[hybrid DFT (HSE06)] ordered Hg0.5Cd0.5O in R-3m, chlorine-on-oxygen substitution (Cl_O): trap level Et − Ev (+1/0) = 1.85 eV, trap depth Ec − Et (+1/0) = 0.07 eV
[DFT (r2SCAN)] Cu4TiTe4 in I-42m, (101) surface, terminated by a half layer of Cu, with Te beneath: displacement of surface copper atoms away from the middle of the slab = -0.38 Å
[r²SCAN+rVV10] I41md TaAs(101) covered by P63/mmc La(0001): ideal work of separation (W_sep) = 3.30 J/m^2, minimum interfacial distance = 2.88 Å, Φ(film) − Φ(substrate) = -2.07 eV
[r²SCAN+rVV10] Ba2HgS3 in Pnma, (100) surface, Ba-terminated, with S beneath: surface energy per unit area = 0.76 J/m^2
[DFT (r2SCAN)] Ca2Ir in I4/mcm: rigidity modulus = 27 GPa, modulus of elasticity in tension = 70 GPa
[DFT-PBEsol] LiCo2SbSe4 in I-42m, -1% biaxial strain in the (001) plane: average volume per atom = 21.6 Å³/atom
[r²SCAN+U shifted to the HSE06 gap] RbBa2V2F11 in I4/mmm: direct optical absorption onset E_onset at 1 μm⁻¹ = 6.21 eV, calculated E_onset − Eg = 2.66 eV, direct optical absorption onset E_onset at 10 μm⁻¹ = 6.24 eV, direct absorption coefficient at 589 nm = 0.00 per μm, ideal solar conversion efficiency of a 0.5 micron thick PV cell without phonon-assisted absorption = 0.0 %
[DFT (r2SCAN)] CuBe2GaS4 in I-42m, (102) surface, terminated by 2 S, with CuBe2GaS2 beneath, from the bulk band edges: E_vac − E_CBM = 3.18 eV